{"compound": "Ca-La compound Ca3La2", "space_group": "No. 166", "system": "at 2 GPa", "method": "PET-OMat-S (machine-learned potential)", "lowest optical phonon at the zone centre (negative if imaginary) [cm⁻¹]": 33.47}
{"compound": "Y-Sc-Ag compound YScAg4", "space_group": "No. 65", "method": "MACE-MPA-0 (machine-learned potential)", "lowest optical phonon at the zone centre (negative if imaginary) [cm⁻¹]": 29.25}
{"compound": "strontium silver lead germanide (SrAg2PbGe)", "space_group": "No. 44", "system": "constrained to the SrAg2GaGe lattice", "method": "PET-OMat-S (machine-learned potential)", "lowest optical phonon at the zone centre (negative if imaginary) [cm⁻¹]": 52.28}
{"compound": "gallium indium nitride (Ga4In3N7)", "space_group": "No. 160", "method": "PET-OMat-S (machine-learned potential)", "lowest optical phonon at the zone centre (negative if imaginary) [cm⁻¹]": -74.21}
{"compound": "molybdenum hafnium tantalum carbide (Mo3Hf2Ta3C8)", "space_group": "No. 10", "method": "r²SCAN", "lowest optical phonon at the zone centre (negative if imaginary) [cm⁻¹]": -184.1}
{"compound": "CsYHgBr6", "space_group": "P312", "method": "r²SCAN", "lowest optical phonon at the zone centre (negative if imaginary) [cm⁻¹]": 25.31, "mean electronic relative permittivity": 3.033, "long-wavelength refractive index (mean over directions)": 1.742, "birefringence (extraordinary less ordinary index)": -0.167}
{"compound": "Au2Al2SeS3", "space_group": "No. 5", "system": "constrained to the Ag2Al2SeS3 lattice", "method": "HISS", "lowest optical phonon at the zone centre (negative if imaginary) [cm⁻¹]": -28.47}
{"compound": "Ba-Ag-Ga compound BaAgGa3", "space_group": "No. 119", "method": "PET-MAD-S 1.6 (machine-learned potential)", "lowest optical phonon at the zone centre (negative if imaginary) [cm⁻¹]": 55.52}